Simulation summary

When MgHgSe2 (P-4m2) (+1.2% biaxial strain in the (001) plane) is calculated with RS-DDH, the calculated band gap is 1.36 eV. When monoclinic Ir2CaSr3O9 (No. 14) (at 600 kelvin) is calculated with DFT-r2SCAN, the cubic-to-harmonic force ratio in percent at classical thermal displacements is 22, the percent of heat-carrying phonon scattering due to four-phonon processes is 14 and the off-diagonal contribution to lattice thermal conductivity in percent is 34. When Mg8IrGa2 (C2/m) is calculated with DFT-r2SCAN, the Fermi-level DOS including spin-orbit effects is 0.30 per eV per atom. We ran r²SCAN+rVV10 on monoclinic C13H19NO (No. 9) and found that its heat of formation is -0.14 eV atom⁻¹. When MgCd2ZnTe4 (I-4) is calculated with DFT-HSE06, the optical permittivity ε_opt is 6.51, the index of refraction (n) is 2.55, the double refraction is 0.014, the sub-bandgap reflectance is 0.191 and the electronic part of the polarisability (αel) is 40.2 Å³ per formula unit. When tetragonal V5TaC4 (No. 83) is calculated with DFT-r2SCAN, the density is 8.201 g/cm3, the mean nearest-neighbour (NN) spacing is 2.175 Å, the a-axis lattice constant is 5.768 Å, the c lattice constant is 2.944 Å and the Ta-site bond length averaged over the 4 nearest neighbours is 2.240 Å. When TlAlBr4 (P2/c) is calculated with r²SCAN+rVV10, the mean Bader atomic volume of thallium is 32.8 Å³, the mean Bader atomic volume of aluminum is 5.3 Å³ and the mean Bader atomic volume of bromine is 40.0 Å³. We ran DFT-r2SCAN on orthorhombic Pd3Sc2Si2 (No. 55) and found that its total magnetic moment per atom is 0.00 μ_B/atom. When hexagonal LiBrO4·3H2O (No. 186) is calculated with r²SCAN and r²SCAN+rVV10 (remark: signs depend on the cell's orientation), the electronic EO coefficient r33^el is -0.19 pm/V, the electronic EO coefficient r13^el is 0.53 pm/V and the electronic EO coefficient r51^el is 0.57 pm/V. When a-B45H16Si39 (mass density 1.946 g cm⁻³) is calculated with r²SCAN+rVV10 (remark: a learned potential made the glass; this method failed its lab check; its conductivities tend to be low), the Allen-Feldman thermal conductivity at 300 K is 0.530 W/mK and the α(300 K) is 0.299 mm²/s. We ran DFT-PBEsol on K2Na2SeTe (P4mm) and found that its static refractive index n(0) averaged over directions is 2.049. When trigonal MoTiNbSe6 (No. 156) is calculated with DFT-HSE06 (remark: doubtful: it includes the strain energy of another functional's geometry), the heat of formation is -0.93 eV atom⁻¹. When monoclinic C11H11ClN2O4 (No. 4) is calculated with r²SCAN+rVV10, the closest H–N contact distance is 1.01 Å, the closest C–H contact distance is 1.08 Å, the closest C–O contact distance is 1.23 Å, the nearest-neighbour spacing d(C–C) is 1.39 Å and the closest C–Cl contact distance is 1.74 Å. We ran DFT-r2SCAN on tetragonal ReTaHf (No. 129) (remark: with spin-orbit coupling) and found that its energy above the lowest-energy combination of other phases is 86 meV atom⁻¹. When Ba3(SeO3)2Br2 (C2/c) is calculated with DFT-r2SCAN, the electron effective mass is 1.10 m_0. When W3Se4S2 (P-6m2) is calculated with r²SCAN+rVV10 and r²SCAN, the αh is 0.014, the polaron binding energy for holes is 0.45 meV and the effective mass of the hole polaron is 0.80 m_0. When LaYPdSe3 (P21/m) is calculated with DFT-r2SCAN, the energy separation between the two highest valence bands is 0.21 eV. When monoclinic Pt6Ba2SbP (No. 12) is calculated with DFT-r2SCAN, the Sb quadrupolar coupling constant CQ (absolute value) is 72.8 MHz, the highest NQR transition frequency for Sb is 20.4 MHz, the main component Vzz of the EFG tensor at P is 1.58 ×10²¹ V/m² and the phosphorus electric field gradient (EFG) asymmetry parameter is 0.57. When Rh7IrPt4 (P-3m1) is calculated with DFT-r2SCAN, the degree of spin polarisation at the Fermi energy is 2 %. When Nb3CN2 (Ima2) is calculated with BEEF-vdW, the electronic DOS in a window of about ±0.4 eV centered on the Fermi energy is 0.289 states/eV per atom. When tetragonal La4SiAs2 (No. 122) is calculated with r²SCAN+rVV10, the reflectance at a wavelength of 450 nm is 40 %, the reflectance at a wavelength of 550 nm is 33 %, the reflectance at a wavelength of 633 nm is 34 % and the reflectance at a wavelength of 650 nm is 37 %. When monoclinic BaSr2B2O6 (No. 12) is calculated with DFT-r2SCAN, the Pugh's ductility index (B/G) is 1.77, the longitudinal elastic wave velocity (vl) is 4.39 km/s, the transverse sound velocity is 2.49 km/s, the Debye velocity is 2.77 km/s, the ΘD is 338 K and the minimum phonon thermal conductivity is 0.88 W/mK. We ran r²SCAN+rVV10 on tetragonal BiSn2Ca2 (No. 127) and found that its dip position in the reflection spectrum is 420 nm and its reflectance at the dip minimum is 50 %. When rhombohedral ScBiO3 (No. 161) is calculated with DFT-PBEsol (remark: doubtful), the c-axis κ_lat at 300 K is 3.801 W/mK. When rhombohedral Tb2SI2 (No. 166) is calculated with rev-vdW-DF2, the heat of formation is -1.71 eV atom⁻¹. When antisite Si on the Al sublattice (SiAl) in tetragonal Al2MgSiN4 (No. 121) (optimal growth conditions for forming the defect) is calculated with r²SCAN with HSE06 band edges, the E_f(q = +1, EF = E_VBM) is -2.98 eV and the E_f(q = 0, EF = E_VBM) is 1.43 eV. We ran r²SCAN+U on orthorhombic YMnO3 (Pnma) and found that its shear modulus is 78.3 GPa, its Young's modulus of elasticity is 204 GPa, its Poisson ratio (ν) is 0.30, its density is 5.60 g/cm3, its bulk modulus is 170 GPa and its universal anisotropy index A^U is 0.24. In experiments on YMnO3 (hexagonal, P63cm), the density is 5.14 g/cm³ (single crystal). We ran DFT-r2SCAN on monoclinic Ti8C4N3 (No. 12) and found that its K0 is 250 GPa. We ran PBE0 on trigonal Al2CF2 (No. 164) and found that its calculated band gap is 2.92 eV. We ran HSE06+D3 on C2INO (P-1) (at 4 GPa) and found that its volume per atom is 16.9 Å³/atom. We ran DFT-r2SCAN on orthorhombic AlRh2LaCa (No. 44) and found that its Drude plasma energy ħΩ_p is 3.46 eV, its square root of the mean-square Fermi velocity is 4.40 ×10⁵ m/s, its ρλ is 19.8 ×10⁻¹⁶ Ω m², its lowest plasma frequency ωp is 2.51 eV, its highest plasma frequency ωp in any direction is 4.53 eV and its resistivity–mean free path product along the best axis is 12.1 ×10⁻¹⁶ Ω m². We ran r²SCAN+rVV10 on monoclinic GdBaCl5 (No. 15) and found that its κ-weighted median phonon MFP (r2SCAN, BTE, 300 K) is 6.2 nm and its proportion of heat-carrying phonon scattering due to four-phonon interactions in an r2SCAN BTE calculation at 300 K is 17.8 %.